DFT results

MoPt₆Al (P4/mmm)
functional: r²SCAN
unit-cell volume: 120.4 Å³
number of formula units Z: 1
volume per atom: 15.05 Å³

Y₂Mn₃RuSi₄ (P4̄m2)
functional: r²SCAN
conventional cell volume (Z = 1): 160.5 Å³
volume per atom: 16.05 Å³

Cu₂CdGeSTe₃ (Cm)
functional: r²SCAN
volume of the unit cell (16 atoms): 419.4 Å³
volume per atom: 26.21 Å³

La₂CoCuN (P4/mmm)
functional: r²SCAN
unit cell volume (Z = 1): 98.90 Å³

ordered Ni₅Se₀.₅S₃.₅ (P1)
functional: r²SCAN
cell volume V (18 atoms): 246.7 Å³

Ba₃Ru₂SnO₉ (Cmmm)
functional: SevenNet-l3i5 (machine-learned potential)
cell volume: 416.8 Å³
number of atoms in the cell: 30

YBiAlRhO₆ (P1̄)
functional: r²SCAN
unit-cell volume (Z = 2): 224.2 Å³

TiSiO₄ (F4̄3m)
functional: RPBE
cell volume (Z = 4): 510.4 Å³

SnGe₄S₂Te₃ (R3m)
functional: GGA-PBEsol
unit cell volume (hexagonal axes): 728.2 Å³
number of formula units Z: 3

HoFe3B4O12 (R32)
functional: PBE+U
unit-cell volume (hexagonal axes): 612.6 Å³
number of formula units Z: 3
volume per atom: 10.21 Å³

Pd₂Au₃In₈ (Cmmm)
functional: r²SCAN
cell volume V: 567.1 Å³
number of atoms in the cell: 26

K₃PdO₃ (P1̄)
functional: r²SCAN
unit-cell volume (14 atoms): 249.8 Å³
volume per atom: 17.84 Å³